DFT results

| Formula | Symmetry | Theory | Result |
|---|---|---|---|
| Mg5Pd4Ga intermetallic | #123 | r2SCAN | bulk elastic modulus 90 GPa |
| La3AlS6 (lanthanum aluminum sulfide) | #36 | r2SCAN | electron-phonon coupling strength calculated with r2SCAN for 0.1 added electrons per atom 0.30; ω_log (r2SCAN, electron doping of 0.1 e/atom) 13.7 meV; Tc (anisotropic, r2SCAN, 0.1 e⁻/atom doping) 0.0 K; r2SCAN superconducting transition temperature at a doping of 0.1 electrons per atom 0.0 K |
| K2Cu2HfS4 (potassium copper hafnium sulfide) | #12 | r²SCAN shifted to the HSE06 gap | n(589 nm, E ⊥ ab) 2.44; refractive index along the b axis at 589 nm 2.81; refractive index along the a axis at 589 nm 3.03 |
| Sc2CHF | #156 | r²SCAN+D4 | bulk elastic modulus 127 GPa |